* rhombohedral La2GeCl2 (R-3m): r²SCAN+D4 net magnetic moment per formula unit 0.00 μB
* monoclinic Bi2Ir3AsS3 (C2): r²SCAN+D4 net magnetic moment per formula unit 0.00 μB
* rhombohedral Ag3Co4O8 (R-3m): r²SCAN net magnetic moment per formula unit 0.00 μB
* wurtzite-stannite Cu2CdSiSe4: r²SCAN+rVV10 net magnetic moment per formula unit 0.00 μB
* tetragonal tritin tetroxide (Sn3O4) (P42/mbc): r²SCAN net magnetic moment per formula unit 0.00 μB
* monoclinic NaNbO(P2O7) (P21/c): r²SCAN net magnetic moment per formula unit 0.00 μB
* monoclinic FeGaO2Cl2 (P21): r²SCAN+U net magnetic moment per formula unit 0.00 μB
* rhombohedral PuAl3 (R-3m): HSE (remark: not the ground state) net magnetic moment per formula unit 5.14 μB
* GeTeO4 (P21/m): HSE net magnetic moment per formula unit 0.00 μB
* tetragonal La5ZnGe2 (I4/mcm): r²SCAN net magnetic moment per formula unit 0.71 μB
* trigonal MgCuO2 (P3m1): r²SCAN (remark: another spin order may be lower) net magnetic moment per formula unit 1.00 μB
* Li2C2 (Immm): r²SCAN net magnetic moment per formula unit 0.00 μB
* YScO2Te (Cmmm): HSE net magnetic moment per formula unit 0.00 μB
* cubic UCo2 (Fd-3m): PBEsol+SOC (remark: doubtful) net magnetic moment per formula unit 0.00 μB
* rhombohedral trifluoroborane (BF3) (R-3c): HSE06+D3 net magnetic moment per formula unit 0.00 μB
* hexagonal Pd3Tl (P63/mmc): LDA net magnetic moment per formula unit 0.00 μB